Simulation summary

When PbSi2Ge3 in Imm2, No. 44 is calculated with r2SCAN meta-GGA, the conventional cell volume (12 atoms) is 290.3 Å³ and the volume per atom is 24.19 Å³. We ran r2SCAN meta-GGA on Ba3CaGeN4 in P1, No. 1 and found that its conventional cell volume is 378.4 Å³ and its number of atoms in the cell is 18. When Sc3TaN4 in Pm-3m is calculated with r2SCAN meta-GGA, the conventional cell volume is 87.68 Å³ and the number of atoms in the cell is 8. We ran r2SCAN meta-GGA on CuAg14Zn in Amm2, No. 38 and found that its conventional cell volume is 536.6 Å³ and its number of formula units Z is 2.